Simulation summary

Within r2SCAN, the Ti-Cr-Ni compound TiCr2Ni9 (P4/mmm, No. 123) is found to have a colour CIELAB (L*) of 85, a colour CIELAB (a*) of -1, a colour CIELAB (b*) of 1 and a colour CIELAB (C*) of 1.
A neutral N vacancy in Ti3TaN4 (Pm-3m) (site 3d at 0.5 0 0, N-rich) was studied in r2SCAN, where its unrelaxed formation energy equals 2.71 eV and its change of net moment equals 0.0 μB.